DFT results

Within PBEsol+SOC, Co2Pd8Ga (C2/m, no. 12) (remark: another spin order may be lower) is found to have a net magnetic moment of 5.55 μB per formula unit.
Within HSEsol, CsNbBr3Cl3 (R3m) is found to have a net magnetic moment of 0.00 μB per formula unit.